## FePtRhTa (Pmmm, no. 47)
r²SCAN results
states at the Fermi level per eV per atom of its element (Ta 5d): 0.30
states at the Fermi level per eV per atom of its element (Fe 3d): 0.48
states at the Fermi level per eV per atom of its element (Rh 4d): 0.17
states at the Fermi level per eV per atom of its element (Pt 5d): 0.10

## La2Ni9Sb (Cmmm)
r²SCAN results
states at the Fermi level per eV per atom of its element (La 5d): 0.27
states at the Fermi level per eV per atom of its element (La 4f): 0.037
states at the Fermi level per eV per atom of its element (Ni 3d): 0.69
states at the Fermi level per eV per atom of its element (Sb 5s): 0.037
states at the Fermi level per eV per atom of its element (Sb 5p): 0.19

## PdPtZr2 (Amm2, no. 38)
r²SCAN results
states at the Fermi level per eV per atom of its element (Zr 4d): 0.53
states at the Fermi level per eV per atom of its element (Pd 4d): 0.087
states at the Fermi level per eV per atom of its element (Pt 5d): 0.099

## CuNi4Si (C2/m, no. 12)
r²SCAN results
states at the Fermi level per eV per atom of its element (Ni 3d): 0.70
states at the Fermi level per eV per atom of its element (Cu 3d): 0.20
states at the Fermi level per eV per atom of its element (Si 3p): 0.22